DFT results

- weberite Pb2Sb2O7 (space group #46), holes: r2SCAN + SOC Seebeck coefficient at 300 K (doping 1e+18 per cm³) 705 μV/K, Seebeck coefficient at 300 K (doping 1e+19 per cm³) 507 μV/K, Seebeck coefficient at 300 K (doping 1e+20 per cm³) 311 μV/K, Seebeck coefficient at 300 K (doping 1e+21 per cm³) 128 μV/K
- gamma TiAl, -3% uniaxial strain along [001]: DFT (LDA) volume 15.2 Å³/atom